DFT results

When a neutral germanium-site vacancy in LaTiGe (P4/nmm, No. 129) (at the Ge-rich extreme) is calculated with r²SCAN, the unrelaxed E_form is 3.63 eV and the total magnetic moment change ΔM is 0.1 μ_B.